Simulation summary

Within SCAN, K₆O₂S (space group P3̄1m) is found to have a calculated minimum vertical band gap of 1.121 eV.
Br₆RbV (space group F4̄3m) was studied in HSE06 hybrid DFT, where its calculated minimum vertical band gap equals 1.366 eV and its median of the optical transition energies equals 3.859 eV.